When orthorhombic Sr2ZnBiSb (strontium zinc bismuth antimonide) (space group Cmc21) (calculated at 600 K) is calculated with r²SCAN+rVV10, the frequency at which the normalised accumulated lattice thermal conductivity for 100 nm crystallites reaches 50% is 31 1/cm and the frequency at which the normalised accumulated lattice thermal conductivity for 100 nm crystallites reaches 90% is 103 1/cm.
We ran DFT (r2SCAN) on orthorhombic NiRhPd14 intermetallic (space group Amm2) and found that its magnetization is 0.40 T and its spin polarization at the Fermi level is -70 %.
We ran r²SCAN+rVV10 on the (211) face of cubic AcAlO3 (actinium aluminum oxide) (space group Pm-3m) and found that its specific surface energy is 1.8 J/m².
When AuCu3-type Sn3Th is calculated with DFT (r2SCAN) (remark: metallic, and in good metals electrons carry most of the heat), the Pugh's ductility index (B/G) is 2.59, the P-wave velocity VP is 3.51 km/s, the transverse wave speed cT is 1.77 km/s, the average elastic wave velocity vm is 1.98 km/s, the TD is 198 K and the minimum lattice thermal conductivity κ_min is 0.44 W/(m·K).
When cubic Hf4BC3 (space group Pm-3m) (nonmagnetic calculation) is calculated with DFT (r2SCAN), the heat of formation is -0.9 eV/atom.
When orthorhombic Ti2GeO5 (space group Imma) is calculated with r²SCAN+U, the heat of formation is -2.8 eV/atom.
We ran HISS on rhombohedral Ge6SiC (space group R3m) (uniaxial [0001] strain of +1%, laterally clamped) and found that its average DOS within approximately ±0.2 eV of the Fermi level is 0.039 states/eV per atom, its strain energy per atom is 1.419 meV/atom and its applied uniaxial stress (σ > 0 for tension) is 2.297 GPa.
We ran r²SCAN shifted to the HSE06 gap on LaTiS3 (space group Pnma) and found that its calculated absorption threshold measured from the band-gap energy is 0.12 eV, its E_onset (direct absorption, α = 10/μm) is 1.44 eV and its ideal PCE at 0.5 μm absorber thickness (direct transitions only) is 30.4 %.
We ran DFT (r2SCAN) on monoclinic GdMoN3 (gadolinium molybdenum nitride) (space group C2/c) (calculated at 600 K) and found that its median mean free path of heat-carrying phonons is 12 nm, its median group speed of heat-conducting phonon modes is 2.5 km/s and its median heat-carrier lifetime is 4.6 ps.
When Cu2HgSnTe3Se (space group Cm) is calculated with r²SCAN+rVV10, the modulus of elasticity in shear is 20 GPa and the elastic modulus is 54 GPa.
We ran DFT (PBEsol) on tetragonal ordered CuIn0.5Ga0.5S2 (space group I-4) (uniaxially strained by +1.5% along [110]) and found that its calculated band gap Eg is 0.4 eV.
We ran DFT (r2SCAN) on tetragonal CeThO4 (cerium thorium oxide) (space group P4/mmm) and found that its E_hull is 9 meV/atom, its cohesive energy of the solid is 7.49 eV/atom, its crystallographic density Dx is 8.60 g/cm3 and its DFT+SOC formation energy is -3.950 eV/atom.